Computed values

Formula & Symmetry & Case & Functional & Remark & Result \\
\hline
Al1 Be1 Ga3 Mg1 Mn2 Mo3 O16 & P3m1, No. 156 & temperature: 300 & Boltzmann equation in r2SCAN & without scattering by spins & average κ$_L$ (r2SCAN, 300 K) 11.0 W m⁻¹ K⁻¹; lattice contribution to the thermal conductivity along the least conducting axis at 300 K, calculated by solving the BTE with the r²SCAN functional 8.65 W m⁻¹ K⁻¹; anisotropy factor κ$_{lat}$(max)/κ$_{lat}$(min) at T = 300 K from the BTE with the r2SCAN meta-GGA 1.40 \\
Mg2 Si1 Te4 & Pnma, No. 62 & - & r2SCAN+rVV10 shifted to the HSE06 gap & - & theoretical absorption threshold measured from the band-gap energy 0.74 eV; direct absorption onset at α = 10 μm⁻¹ 2.87 eV; α$_{dir}$(589 nm) 0.15 per μm; theoretical maximum power conversion efficiency of a 0.5 μm thick solar cell from direct absorption 11.2 % \\
La3 Mg1 N1 & Pmmm, No. 47 & - & r2SCAN+rVV10 & - & unscreened free-electron (Drude) plasma energy 3.73 eV; minimum unscreened plasma energy over polarizations 3.31 eV; lowest plasmon excitation energy 11.21 eV; negative of the ratio of the real to the imaginary part of the permittivity at 633 nm 0.54; solar absorptance α$_s$ (opaque) 40 %; T$_{lum}$ (film thickness 10 nm) 38 % \\
Sb1 Zr1 & P2$_1$3, No. 198 & - & DFT (r2SCAN) & - & G-modulus 61 GPa; Young's modulus E 155 GPa \\
C20H10N2 & P-1 & at 4.5 GPa & HSE06+D3(BJ) & - & electron effective mass m* 1.95 m_e \\
L12 NbIr$_3$ (110) on top of α-Pt$_2$Si (112) & - & - & r2SCAN+rVV10 & - & work of separation 4.87 J/m2; minimum distance across the interface d$_{min}$ 2.36 Å; contact potential difference -0.662 eV \\
B1 Cs1 O8 P2 Zn1 & P-1, No. 2 & - & DFT (r2SCAN) & - & root-mean-square displacement of Cs along one axis at 298 K 0.164 Å; root-mean-square displacement of Zn along one axis at 298 K 0.105 Å; root-mean-square displacement of B along one axis at 298 K 0.096 Å; root-mean-square displacement of P along one axis at 298 K 0.093 Å; root-mean-square displacement of O along one axis at 298 K 0.120 Å \\
Cs1 F3 H2 & P2$_1$2$_1$2$_1$, No. 19 & - & DFT (r2SCAN) & - & low-frequency dielectric constant 6 \\
K3MnO3 & P21/c & - & r2SCAN+U & - & electron effective mass at 3° from the normal to the bc plane 2.0 m_e; electron effective mass m$_e$* at 3° from c 2.8 m_e; electron m* (∥ b) 3.5 m_e \\
RbBr·H2O & Pmma & - & r2SCAN+rVV10 & - & average Bader charge of Rb 0.86 e; average Bader charge of O -1.25 e; average Bader charge of H 0.59 e; average Bader charge of Br -0.79 e \\
Ir2 Rh1 Y3 Zn3 & P-62m, No. 189 & - & DFT (r2SCAN) & - & G-modulus 39.8 GPa; Young's modulus E 107 GPa; Poisson's ratio 0.35; D$_{calc}$ 9.32 g/cc; bulk modulus −V(∂P/∂V) 118 GPa; universal anisotropy index (5G_V/G$_R$ + K$_V$/K$_R$ − 6) 0.47 \\
Ca1 O6 Pu1 Ti1 & P-31c, No. 163 & - & DFT (r2SCAN) & - & ΔE$_{hull}$ 90 meV atom⁻¹; E$_{coh}$ per atom 6.04 eV per atom; D$_{calc}$ 5.83 g/cc; heat of formation with spin-orbit effects included -3.084 eV per atom \\
Hf4 In1 & Immm, No. 71 & - & DFT-PBEsol & - & mean atomic volume 21 Å^3/atom \\
Bi1 Cu1 S1 & P1, No. 1 & - & DFT-PBEsol & - & mean atomic volume 23 Å^3/atom \\
B1 Nb2 Ru6 & Fm-3m, No. 225 & - & DFT (r2SCAN) & - & theoretical band gap 0.0 eV \\
B1 C3 Sc3 & P4/mmm, No. 123 & (110) surface plane, 11.7 Å film & DFT (r2SCAN) & - & surface energy σ 1.3 J/m2 \\